Calculated properties

DFT (r2SCAN) gives CaEuNBr in R3m a splitting between the top valence band and the next same-spin band of 0.00 eV and a magnitude of the VBM offset between spin channels of 2.29 eV.

DFT (r2SCAN) gives a statistically disordered mixed crystal of InAlO₃ in R-3c an E_form of -2.47 eV atom⁻¹.

HISS gives Y4C2SbP in P-6m2 a theoretical bandgap energy of 0.00 eV.

DFT (PBEsol) gives the (110) surface of Bi2Ge2O7 in C2/m (11.3 Å film) a theoretical bandgap energy of 2.28 eV.